DFT results

CuCo2Cl6 (space group C2/c) by r2SCAN+U+rVV10 => Cu–Cl nearest-neighbor distance 2.25 Å, Co–Cl nearest-neighbor distance 2.27 Å